Calculated properties

- LaCu4Ge2 (Cmmm): r2SCAN resistivity × MFP, worst axis 14.8 ×10⁻¹⁶ Ω m²
- Ti4Ga3 (P6/mmm): r2SCAN resistivity × MFP, worst axis 25.1 ×10⁻¹⁶ Ω m²
- WMo2Mn5B2 (P4/mbm): r2SCAN resistivity × MFP, worst axis 27.4 ×10⁻¹⁶ Ω m², spin polarization of the current 18 %
- Pt5Ag3 (C2/m): r2SCAN resistivity × MFP, worst axis 16.7 ×10⁻¹⁶ Ω m²
- Hf5Co4In (P4/mmm): r2SCAN resistivity × MFP, worst axis 340 ×10⁻¹⁶ Ω m²
- LaRhBi (Pnma): r2SCAN resistivity × MFP, worst axis 21.7 ×10⁻¹⁶ Ω m²
- Mn4Ni8Ga3Ge (R-3m): r2SCAN resistivity × MFP, worst axis 10.4 ×10⁻¹⁶ Ω m², spin polarization of the current 69 %
- Pt6Sn2B (C2/m): r2SCAN resistivity × MFP, worst axis 28.9 ×10⁻¹⁶ Ω m²
- Co2PtSb6 (P-31m): r2SCAN resistivity × MFP, worst axis 22.7 ×10⁻¹⁶ Ω m²
- Y2CuAg (P4/mmm): r2SCAN resistivity × MFP, worst axis 15.1 ×10⁻¹⁶ Ω m²
- Ti2Ta4Ge3C3 (C2/c): r2SCAN resistivity × MFP, worst axis 20.3 ×10⁻¹⁶ Ω m²
- Mg2Pt3Ge (R-3m): r2SCAN resistivity × MFP, worst axis 33.9 ×10⁻¹⁶ Ω m²
- HfPd9In2 (P4/mmm): r2SCAN resistivity × MFP, worst axis 28.3 ×10⁻¹⁶ Ω m²
- Y3Pd12Al (P4/mmm): r2SCAN resistivity × MFP, worst axis 23.9 ×10⁻¹⁶ Ω m²
- Ca2Zn3Al5 (P-4m2): r2SCAN resistivity × MFP, worst axis 51.0 ×10⁻¹⁶ Ω m²
- TaPd4Au3 (C2/m): r2SCAN resistivity × MFP, worst axis 20.5 ×10⁻¹⁶ Ω m²